Calculations on ZnCaAsF (#129) with DFT-r2SCAN yield a CV,m at 50 K of 24.4 J/(mol K), a CV,m at 100 K of 58.8 J/(mol K), a CV,m at 200 K of 85.6 J/(mol K), a CV,m at 298 K of 92.8 J/(mol K), a CV,m at 600 K of 98.0 J/(mol K) and a CV,m at 1000 K of 99.2 J/(mol K). Calculations on chromium(III) arsenate (CrAsO4) (#62) with r2SCAN+U yield a CV,m at 50 K of 9.6 J/(mol K), a CV,m at 100 K of 34.8 J/(mol K), a CV,m at 200 K of 78.0 J/(mol K), a CV,m at 298 K of 103.8 J/(mol K), a CV,m at 600 K of 133.8 J/(mol K) and a CV,m at 1000 K of 143.4 J/(mol K). Experimentally, CrAsO4 (phase not stated) has a heat capacity of 119.1 J/(mol K) (298.15 K). Calculations on tricopper silicide (Cu3Si) (#59) with DFT-r2SCAN yield a CV,m at 50 K of 22.4 J/(mol K), a CV,m at 100 K of 58.0 J/(mol K), a CV,m at 200 K of 85.2 J/(mol K), a CV,m at 298 K of 92.8 J/(mol K), a CV,m at 600 K of 98.0 J/(mol K) and a CV,m at 1000 K of 99.2 J/(mol K). With r2SCAN+rVV10, we obtain for orthorhombic PdS2 (Pbca) a CV,m at 50 K of 15.0 J/(mol K), a CV,m at 100 K of 33.9 J/(mol K), a CV,m at 200 K of 56.7 J/(mol K), a CV,m at 298 K of 65.4 J/(mol K), a CV,m at 600 K of 72.3 J/(mol K) and a CV,m at 1000 K of 73.8 J/(mol K). In the lab, it shows a heat capacity of 65.9 J/(mol K) (298.15 K). Calculations on ruthenium monosilicide (RuSi) (#12) with DFT-r2SCAN yield a CV,m at 50 K of 5.8 J/(mol K), a CV,m at 100 K of 21.2 J/(mol K), a CV,m at 200 K of 38.2 J/(mol K), a CV,m at 298 K of 44.0 J/(mol K), a CV,m at 600 K of 48.4 J/(mol K) and a CV,m at 1000 K of 49.4 J/(mol K). With DFT-r2SCAN, we obtain for Ba2WN3 (P-1) a CV,m at 50 K of 42.6 J/(mol K), a CV,m at 100 K of 76.8 J/(mol K), a CV,m at 200 K of 108.0 J/(mol K), a CV,m at 298 K of 123.6 J/(mol K), a CV,m at 600 K of 141.0 J/(mol K) and a CV,m at 1000 K of 146.4 J/(mol K). With DFT-r2SCAN, we obtain for μ-Co7Nb6 a CV,m at 50 K of 68 J/(mol K), a CV,m at 100 K of 190 J/(mol K), a CV,m at 200 K of 278 J/(mol K), a CV,m at 298 K of 303 J/(mol K), a CV,m at 600 K of 318 J/(mol K) and a CV,m at 1000 K of 322 J/(mol K). Calculations on Al3Mn2 (#213) with DFT-r2SCAN yield a CV,m at 50 K of 14.0 J/(mol K), a CV,m at 100 K of 54.5 J/(mol K), a CV,m at 200 K of 97.5 J/(mol K), a CV,m at 298 K of 111.0 J/(mol K), a CV,m at 600 K of 121.0 J/(mol K) and a CV,m at 1000 K of 123.5 J/(mol K). Calculations on Sr3BO3P (#194) with DFT-r2SCAN yield a CV,m at 50 K of 39.2 J/(mol K), a CV,m at 100 K of 92.0 J/(mol K), a CV,m at 200 K of 136.0 J/(mol K), a CV,m at 298 K of 155.2 J/(mol K), a CV,m at 600 K of 181.6 J/(mol K) and a CV,m at 1000 K of 192.0 J/(mol K). With DFT-r2SCAN, we obtain for BaIn2P4O14 (#15) a CV,m at 50 K of 69 J/(mol K), a CV,m at 100 K of 155 J/(mol K), a CV,m at 200 K of 271 J/(mol K), a CV,m at 298 K of 342 J/(mol K), a CV,m at 600 K of 452 J/(mol K) and a CV,m at 1000 K of 494 J/(mol K). Calculations on CrFeTeO6 (#102) with r2SCAN+U yield a CV,m at 50 K of 11.7 J/(mol K), a CV,m at 100 K of 50.4 J/(mol K), a CV,m at 200 K of 119.7 J/(mol K), a CV,m at 298 K of 160.2 J/(mol K), a CV,m at 600 K of 204.3 J/(mol K) and a CV,m at 1000 K of 216.9 J/(mol K). With DFT-r2SCAN, we obtain for t-lanthanum niobate (LaNbO4) a CV,m at 50 K of 22.8 J/(mol K), a CV,m at 100 K of 56.4 J/(mol K), a CV,m at 200 K of 96.0 J/(mol K), a CV,m at 298 K of 117.0 J/(mol K), a CV,m at 600 K of 139.2 J/(mol K) and a CV,m at 1000 K of 145.8 J/(mol K). With r2SCAN+U, we obtain for Ba2Sr2Fe4O11 (Cmmm) a CV,m at 50 K of 61 J/(mol K), a CV,m at 100 K of 182 J/(mol K), a CV,m at 200 K of 336 J/(mol K), a CV,m at 298 K of 399 J/(mol K), a CV,m at 600 K of 452 J/(mol K) and a CV,m at 1000 K of 466 J/(mol K). Calculations on yttrium(III) iodide (YI3) (#148) with r2SCAN+rVV10 yield a CV,m at 50 K of 60.0 J/(mol K), a CV,m at 100 K of 84.4 J/(mol K), a CV,m at 200 K of 95.2 J/(mol K), a CV,m at 298 K of 97.6 J/(mol K), a CV,m at 600 K of 99.2 J/(mol K) and a CV,m at 1000 K of 99.6 J/(mol K). When it is measured, the heat capacity is 96 J/(mol K) (298 K). Calculations on Ba(BrO3)2·H2O (#15) with DFT-r2SCAN yield a CV,m at 50 K of 67 J/(mol K), a CV,m at 100 K of 120 J/(mol K), a CV,m at 200 K of 179 J/(mol K), a CV,m at 298 K of 212 J/(mol K), a CV,m at 600 K of 256 J/(mol K) and a CV,m at 1000 K of 274 J/(mol K). Experimentally, it has a heat capacity of 221.3 J/(mol K) for Ba(BrO3)2(H2O) (298.15 K). Calculations on CrTbTeO6 (#163) with r2SCAN+U yield a CV,m at 50 K of 22.5 J/(mol K), a CV,m at 100 K of 60.3 J/(mol K), a CV,m at 200 K of 124.2 J/(mol K), a CV,m at 298 K of 162.9 J/(mol K), a CV,m at 600 K of 205.2 J/(mol K) and a CV,m at 1000 K of 216.9 J/(mol K). With r2SCAN+rVV10, we obtain for Al2BiSb (I-42d) a CV,m at 50 K of 34.4 J/(mol K), a CV,m at 100 K of 58.0 J/(mol K), a CV,m at 200 K of 83.2 J/(mol K), a CV,m at 298 K of 91.6 J/(mol K), a CV,m at 600 K of 97.6 J/(mol K) and a CV,m at 1000 K of 98.8 J/(mol K). With DFT-r2SCAN, we obtain for Rh3BiO6 (#65) a CV,m at 50 K of 28 J/(mol K), a CV,m at 100 K of 71 J/(mol K), a CV,m at 200 K of 145 J/(mol K), a CV,m at 298 K of 188 J/(mol K), a CV,m at 600 K of 231 J/(mol K) and a CV,m at 1000 K of 242 J/(mol K). Calculations on NiPt5 (Cmmm) with DFT-r2SCAN yield a CV,m at 50 K of 60.0 J/(mol K), a CV,m at 100 K of 112.2 J/(mol K), a CV,m at 200 K of 138.6 J/(mol K), a CV,m at 298 K of 144.6 J/(mol K), a CV,m at 600 K of 148.2 J/(mol K) and a CV,m at 1000 K of 149.4 J/(mol K). With DFT-r2SCAN, we obtain for barium zincate (BaZnO2) (#62) a CV,m at 50 K of 23.2 J/(mol K), a CV,m at 100 K of 48.4 J/(mol K), a CV,m at 200 K of 75.6 J/(mol K), a CV,m at 298 K of 86.8 J/(mol K), a CV,m at 600 K of 96.0 J/(mol K) and a CV,m at 1000 K of 98.4 J/(mol K). Calculations on C7H7KO6S (P-1) with r2SCAN+rVV10 yield a CV,m at 50 K of 59 J/(mol K), a CV,m at 100 K of 114 J/(mol K), a CV,m at 200 K of 187 J/(mol K), a CV,m at 298 K of 249 J/(mol K), a CV,m at 600 K of 374 J/(mol K) and a CV,m at 1000 K of 449 J/(mol K). Calculations on sodium titanium phosphate (NaTi2(PO4)3) (#167) with DFT-r2SCAN yield a CV,m at 50 K of 43 J/(mol K), a CV,m at 100 K of 117 J/(mol K), a CV,m at 200 K of 227 J/(mol K), a CV,m at 298 K of 293 J/(mol K), a CV,m at 600 K of 389 J/(mol K) and a CV,m at 1000 K of 423 J/(mol K). With DFT-r2SCAN, we obtain for MgAs2 (#98) a CV,m at 50 K of 20.7 J/(mol K), a CV,m at 100 K of 44.4 J/(mol K), a CV,m at 200 K of 63.9 J/(mol K), a CV,m at 298 K of 69.6 J/(mol K), a CV,m at 600 K of 73.5 J/(mol K) and a CV,m at 1000 K of 74.4 J/(mol K). With r2SCAN+U, we obtain for K2Co(H2P2O7)2·2H2O (#2) a CV,m at 50 K of 93 J/(mol K), a CV,m at 100 K of 198 J/(mol K), a CV,m at 200 K of 332 J/(mol K), a CV,m at 298 K of 425 J/(mol K), a CV,m at 600 K of 586 J/(mol K) and a CV,m at 1000 K of 670 J/(mol K).